Computed values

[DFT (r2SCAN)] amorphous Fe81Ni7B12 (remark: a learned potential made the glass): density = 7.54 g/cm³
[DFT (r2SCAN)] wurtzite gallium nitride (#186): density = 6.09 g/cm³, energy above competing phases = -625 meV/atom, cohesive energy = 4.44 eV/atom; vs observed: density = 6.15 g/cm³ (wurtzite), cohesive energy = 4.48 eV per atom (wurtzite)
[a learned potential] amorphous Ge20Sb9Te41.9S29.1: density = 4.530 g/cm³, number density = 30.908 atoms/nm³, mean coordination = 2.607
[a learned potential] amorphous Si0.88Y0.12O1.559N0.254: density = 2.680 g/cm³, number density = 71.053 atoms/nm³, mean coordination of the cations = 4.237
[DFT (r2SCAN)] HfGa2 (#141): density = 10.27 g/cm³, energy above competing phases = -7 meV/atom, cohesive energy = 4.54 eV/atom, states at Fermi level = 0.29 per eV per atom
[r2SCAN+rVV10] Cs4SnTe4 (P-43m): density = 4.37 g/cm³, energy above competing phases = 66 meV/atom, cohesive energy = 2.86 eV/atom
[DFT (r2SCAN)] TiRuIrAl (F-43m): density = 10.99 g/cm³, cohesive energy = 6.51 eV/atom
[r2SCAN+rVV10] amorphous Ge26Si34Te40 (remark: a learned potential made the glass): density = 4.56 g/cm³
[DFT (r2SCAN)] BaMgBO3F (P-6): density = 4.214 g/cm³, mean distance to the nearest neighbour = 1.758 Å, lattice constant a = 5.160 Å, lattice constant c = 4.092 Å, mean distance from the Mg site to its 5 nearest neighbours = 2.006 Å
[r2SCAN+rVV10] Y3RhC4 (#71): density = 6.27 g/cm³, cohesive energy = 6.69 eV/atom, states at Fermi level = 0.424 per eV per atom
[r2SCAN+rVV10] In12P10S3 (#36): density = 4.57 g/cm³, energy above competing phases = 23 meV/atom, cohesive energy = 3.47 eV/atom
[DFT (r2SCAN)] Sc5CuIn3 (#193): density = 5.28 g/cm³
[DFT (r2SCAN)] Ti15CrCu8O4 (#166): density = 6.08 g/cm³, energy above competing phases = 20 meV/atom, cohesive energy = 5.09 eV/atom, states at Fermi level = 0.54 per eV per atom
[r2SCAN+U] SrLaCoO4 (I4mm): density = 6.53 g/cm³
[r2SCAN+rVV10] Th5CdAs4 (#166): density = 9.39 g/cm³, energy above competing phases = 79 meV/atom, cohesive energy = 5.77 eV/atom, states at Fermi level = 0.56 per eV per atom
[r2SCAN+rVV10] amorphous Zn74Hf15Sn11 oxide (remark: a learned potential made the glass): density = 6.598 g/cm³, Young's modulus = 109.777 GPa, mean coordination of the cations = 4.731, mean bond length = 2.021 Å, formation energy = -2.009 eV/atom
[r2SCAN+U] TlFeF6 (#148): density = 5.58 g/cm³, energy above competing phases = 25 meV/atom
[r2SCAN+rVV10] alpha-tin tungstate: density = 7.49 g/cm³, cohesive energy = 5.94 eV/atom
[r2SCAN+U] Ni3GeO5 (C2/m): density = 6.11 g/cm³, energy above competing phases = 67 meV/atom
[DFT (r2SCAN)] Lu2Sc6MgIr9 (#148): density = 13.04 g/cm³, energy above competing phases = 12 meV/atom, cohesive energy = 6.50 eV/atom, states at Fermi level = 0.18 per eV per atom
[r2SCAN+rVV10] amorphous As8Te84Se8 (remark: a learned potential made the glass): density = 5.61 g/cm³
[hybrid DFT (HSE06)] ZrSiPo (#129): density = 7.43 g/cm³, energy above competing phases = 0 meV/atom
[DFT (r2SCAN)] Sc5Al (#65): density = 3.03 g/cm³, energy above competing phases = 56 meV/atom, cohesive energy = 4.10 eV/atom, states at Fermi level = 0.54 per eV per atom
[DFT (r2SCAN)] Mo2RuB2 (Pnnm): density = 9.49 g/cm³, energy above competing phases = 15 meV/atom, cohesive energy = 6.39 eV/atom, states at Fermi level = 0.64 per eV per atom